First-principles data

compound & space group & case & theory & Seebeck coefficient at room temperature and a carrier concentration of 1e+18 cm⁻³ [μV K⁻¹] & Seebeck coefficient at room temperature and a carrier concentration of 1e+19 cm⁻³ [μV K⁻¹] & Seebeck coefficient at room temperature and a carrier concentration of 1e+20 cm⁻³ [μV K⁻¹] & Seebeck coefficient at room temperature and a carrier concentration of 1e+21 cm⁻³ [μV K⁻¹] \\
\hline
Sb$_{2}$S$_{3}$ (antimony sulfide) & P2$_{1}$/c & hole carriers & r²SCAN+SOC & 592 & 395 & 208 & 65 \\